First-principles data

According to r²SCAN, a chemically disordered alloy of Cu2Cd0.5Mn0.5SiSe4 (Pmn21) has an average sphere-integrated spin moment magnitude per Mn atom of 4.28 μB. According to r2SCAN+rVV10, an atomically thin sheet of CrMnSe4 (P2/m) (layer count 2) has an electron work function of 5.90 eV. At the r2SCAN+rVV10 level, Ba2PdSi (R3m) shows a minimum Pd–Si interatomic distance of 2.54 Å, a minimum Ba–Pd interatomic distance of 3.31 Å and a minimum Ba–Si interatomic distance of 3.31 Å. According to HSE06 + spin-orbit coupling, WMo2Te6 (P3m1) has a S (undoped, 600 K) of 65 μV/K. At the r²SCAN level, La2PtAu2 (C2/m) shows a mean Bader atomic volume of lanthanum of 22.2 Å^3, a mean Bader atomic volume of platinum of 25.4 Å^3 and a mean Bader atomic volume of gold of 28.4 Å^3. At the GGA-PBEsol level, Pd4Au3In2 (C2/m) shows a Debye temperature ΘD from the average sound velocity of 220.1 K. According to HSE, MgV6O5F19 (P1) has a magnitude of the largest V magnetic moment within atomic spheres of 0.77 μB. At the r2SCAN+rVV10 level, BaEuZnTe3 (Cmcm) shows a principal EFG component Vzz at the Ba site of -4.50 ×10²¹ V/m², an EFG asymmetry parameter η at the Ba site of 0.23, a magnitude of e²qQ/h at the Ba site of 25.7 MHz, a highest Ba NQR frequency of 12.9 MHz, a principal EFG component Vzz at the Eu site of -0.94 ×10²¹ V/m² and an EFG asymmetry parameter η at the Eu site of 0.89. At the r²SCAN level, Sc2ZnAl5 (Pbam) shows a bare intraband plasma frequency ħω_p of 5.05 eV, a smallest principal value of unscreened ħω_p of 4.97 eV, a lowest plasmon excitation energy of 15.26 eV, a solar absorptivity of the opaque material of 41 %, a visible transmittance T_vis at a film thickness of 10 nm of 13 % and a width of the energy range where the principal components of Re ε differ in sign of 0.00 eV. At the r²SCAN level, AgCo5S8 (F-43m) (T/K = 600) shows a 50% quantile of the κL-weighted phonon frequency distribution of 42 1/cm and a 90% quantile of the κL-weighted phonon frequency distribution of 154 1/cm. According to r²SCAN, SmTl (P4/mmm) has an elastic shear modulus of 17.8 GPa, a Young's modulus (Y) of 48.5 GPa, a Poisson ratio of 0.36, a calculated density of 10.5 g cm⁻³, an incompressibility K of 59.2 GPa and an elastic anisotropy index Aᵁ of 6.5. According to r²SCAN, LiTbO2 (Pnma) has a maximum phonon frequency of 704 1/cm, a zone-center wavenumber νLO of the highest longitudinal mode of 704 1/cm, a centroid of the phonon DOS of 335 1/cm, a Debye temperature from the mean phonon frequency of 642 K, a largest gap in the phonon spectrum of 0 1/cm and a zero-point vibrational energy of 62.2 meV/atom.